Simulation summary

Y2Ni4GaSi3 [P-4m2] by r2SCAN meta-GGA => frequency increase Δω of the highest Raman mode on a linear contraction of 1% 22.5 cm^-1
ZrMoGe [Pnma] by r2SCAN meta-GGA => frequency increase Δω of the highest Raman mode on a linear contraction of 1% 15.4 cm^-1